We ran r²SCAN on vacancy-assisted diffusion of substitutional N on O sites in wurtzite beryllia (singly negative) (remark: only the highest hops were relaxed with spin polarisation) and found that its highest transition-state energy among solute hops is 5.14 eV.